HSE06 run on BaZrV2O8 (P-3m1, no. 164) (remark: doubtful: it includes the strain energy of another functional's geometry) finished: formation enthalpy = -3.00 eV per atom
r2SCAN+U run on Sr2YCu2MnO7 (Ima2, no. 46) finished: spontaneous magnetization = 0.28 T